Formula & Symmetry & Theory & Result \\
\hline
CdTeBr6 & C2/m & r2SCAN + spin-orbit coupling & valence spin splitting 0.00 meV; valence spin splitting coefficient α 0.00 eV Å; conduction spin splitting 0.00 meV; conduction spin splitting coefficient α 0.00 eV Å \\
trigonal LiAg(BF$_4$)$_2$ & P-3m1, trigonal & r2SCAN + spin-orbit coupling & valence spin splitting 0.00 meV; valence spin splitting coefficient α 0.00 eV Å; conduction spin splitting 0.00 meV; conduction spin splitting coefficient α 0.00 eV Å \\
orthorhombic CsMgAuSe$_2$ & Cmme, orthorhombic & r2SCAN + spin-orbit coupling & valence spin splitting 0.00 meV; valence spin splitting coefficient α 0.00 eV Å; conduction spin splitting 0.00 meV; conduction spin splitting coefficient α 0.00 eV Å \\
orthorhombic TlBaO$_2$Br & Cmcm, orthorhombic & r2SCAN + spin-orbit coupling & valence spin splitting 0.00 meV; valence spin splitting coefficient α 0.00 eV Å; conduction spin splitting 0.00 meV; conduction spin splitting coefficient α 0.00 eV Å \\
Ta3PoI7 & P3m1 & r2SCAN + spin-orbit coupling & valence spin splitting 24 meV; valence spin splitting coefficient α 0.27 eV Å; conduction spin splitting 6 meV; conduction spin splitting coefficient α 0.12 eV Å \\
monoclinic Na$_2$Al$_2$Si$_3$O$_{10}$·3H$_2$O & Cc, monoclinic & r2SCAN + spin-orbit coupling & valence spin splitting 0.00 meV; conduction spin splitting 0.00 meV \\
orthorhombic Sr$_2$CaAs$_2$ & Ibam, orthorhombic & r2SCAN + spin-orbit coupling & valence spin splitting 0.00 meV; valence spin splitting coefficient α 0.00 eV Å; conduction spin splitting 0.00 meV; conduction spin splitting coefficient α 0.00 eV Å \\
monoclinic C$_{11}$H$_{14}$Cl$_2$O & P2$_1$, monoclinic & r2SCAN + spin-orbit coupling & valence spin splitting 0.00 meV; conduction spin splitting 0.00 meV \\
rhombohedral antimony(III) sulfide & R-3m, rhombohedral & r2SCAN + spin-orbit coupling & valence spin splitting 0.00 meV; valence spin splitting coefficient α 0.00 eV Å; conduction spin splitting 0.00 meV; conduction spin splitting coefficient α 0.00 eV Å \\
orthorhombic Ga$_2$SnSe$_4$ & Cccm, orthorhombic & r2SCAN + spin-orbit coupling & valence spin splitting 0.00 meV; valence spin splitting coefficient α 0.00 eV Å; conduction spin splitting 0.00 meV; conduction spin splitting coefficient α 0.00 eV Å \\
Rb2SnO3 & Cmcm & r2SCAN + spin-orbit coupling & valence spin splitting 0.00 meV; valence spin splitting coefficient α 0.00 eV Å; conduction spin splitting 0.00 meV; conduction spin splitting coefficient α 0.00 eV Å \\
monoclinic C$_{10}$H$_8$N$_{12}$O$_2$Zn$_2$ & C2/c, monoclinic & r2SCAN + spin-orbit coupling & valence spin splitting 0.00 meV; valence spin splitting coefficient α 0.00 eV Å; conduction spin splitting 0.00 meV; conduction spin splitting coefficient α 0.00 eV Å \\
triclinic C$_{14}$H$_9$F$_3$N$_4$O & P-1, triclinic & r2SCAN + spin-orbit coupling & valence spin splitting 0.00 meV; valence spin splitting coefficient α 0.00 eV Å; conduction spin splitting 0.00 meV; conduction spin splitting coefficient α 0.00 eV Å \\
triclinic C$_{13}$H$_{17}$NO$_3$S$_3$ & P-1, triclinic & r2SCAN + spin-orbit coupling & valence spin splitting 0.00 meV; valence spin splitting coefficient α 0.00 eV Å; conduction spin splitting 0.00 meV; conduction spin splitting coefficient α 0.00 eV Å \\
orthorhombic (pentafluorophenyl)silver(I) & Cmcm, orthorhombic & r2SCAN + spin-orbit coupling & valence spin splitting 0.00 meV; valence spin splitting coefficient α 0.00 eV Å; conduction spin splitting 0.00 meV; conduction spin splitting coefficient α 0.00 eV Å \\
hexagonal Ba$_2$Mg$_{12}$Si$_7$ & P-6, hexagonal & r2SCAN + spin-orbit coupling & valence spin splitting 0.00 meV; conduction spin splitting 3 meV \\
C30H24N6 & P-1 & r2SCAN + spin-orbit coupling & valence spin splitting 0.00 meV; valence spin splitting coefficient α 0.00 eV Å; conduction spin splitting 0.00 meV; conduction spin splitting coefficient α 0.00 eV Å \\
monoclinic C$_{16}$H$_{13}$N$_3$S$_2$ & P2$_1$, monoclinic & r2SCAN + spin-orbit coupling & valence spin splitting 0.00 meV; conduction spin splitting 0.00 meV \\
trigonal RbBi(SeO$_4$)$_2$ & P-3, trigonal & r2SCAN + spin-orbit coupling & valence spin splitting 0.00 meV; valence spin splitting coefficient α 0.00 eV Å; conduction spin splitting 0.00 meV; conduction spin splitting coefficient α 0.00 eV Å \\
trigonal FrRbTeF$_6$ & P3, trigonal & r2SCAN + spin-orbit coupling & valence spin splitting 4 meV; conduction spin splitting 160 meV; conduction spin splitting coefficient α 0.51 eV Å \\
K2NiF4-type Cs2CdCl4 & I4/mmm & r2SCAN + spin-orbit coupling & valence spin splitting 0.00 meV; valence spin splitting coefficient α 0.00 eV Å; conduction spin splitting 0.00 meV; conduction spin splitting coefficient α 0.00 eV Å \\
monoclinic PbTi$_3$O$_7$ & P2$_1$/m, monoclinic & r2SCAN + spin-orbit coupling & valence spin splitting 0.00 meV; valence spin splitting coefficient α 0.00 eV Å; conduction spin splitting 0.00 meV; conduction spin splitting coefficient α 0.00 eV Å \\
CsNaSn2Br6 & R3 & r2SCAN + spin-orbit coupling & valence spin splitting 5 meV; valence spin splitting coefficient α 0.25 eV Å; conduction spin splitting 360 meV; conduction spin splitting coefficient α 1.7 eV Å \\
rock-salt lead(II) telluride & Fm-3m, cubic & r2SCAN + spin-orbit coupling & valence spin splitting 0.00 meV; valence spin splitting coefficient α 0.00 eV Å; conduction spin splitting 0.00 meV; conduction spin splitting coefficient α 0.00 eV Å \\
zeta-niobia & - & r2SCAN + spin-orbit coupling & valence spin splitting 0.00 meV; valence spin splitting coefficient α 0.00 eV Å; conduction spin splitting 0.00 meV; conduction spin splitting coefficient α 0.00 eV Å \\
monoclinic Ba$_3$S$_4$Br$_2$ & C2/c, monoclinic & r2SCAN + spin-orbit coupling & valence spin splitting 0.00 meV; valence spin splitting coefficient α 0.00 eV Å; conduction spin splitting 0.00 meV; conduction spin splitting coefficient α 0.00 eV Å \\
monoclinic BaMo$_2$TeO$_9$ & P2$_1$, monoclinic & r2SCAN + spin-orbit coupling & valence spin splitting 6 meV; conduction spin splitting 21 meV; conduction spin splitting coefficient α 0.18 eV Å \\
triclinic C$_{14}$H$_{15}$ClN$_2$O & P-1, triclinic & r2SCAN + spin-orbit coupling & valence spin splitting 0.00 meV; valence spin splitting coefficient α 0.00 eV Å; conduction spin splitting 0.00 meV; conduction spin splitting coefficient α 0.00 eV Å \\
Ag2TeS3 & Cc & r2SCAN + spin-orbit coupling & valence spin splitting 12 meV; valence spin splitting coefficient α 0.13 eV Å; conduction spin splitting 30 meV; conduction spin splitting coefficient α 0.30 eV Å \\
barium bromapatite (Ba$_5$(PO$_4$)$_3$Br) & - & r2SCAN + spin-orbit coupling & valence spin splitting 0.00 meV; valence spin splitting coefficient α 0.00 eV Å; conduction spin splitting 0.00 meV; conduction spin splitting coefficient α 0.00 eV Å \\
orthorhombic GaAlBr$_4$ & Pnna, orthorhombic & r2SCAN + spin-orbit coupling & valence spin splitting 0.00 meV; valence spin splitting coefficient α 0.00 eV Å; conduction spin splitting 0.00 meV; conduction spin splitting coefficient α 0.00 eV Å \\
triclinic C$_8$H$_{32}$N$_4$O$_{16}$P$_4$ & P-1, triclinic & r2SCAN + spin-orbit coupling & valence spin splitting 0.00 meV; valence spin splitting coefficient α 0.00 eV Å; conduction spin splitting 0.00 meV; conduction spin splitting coefficient α 0.00 eV Å \\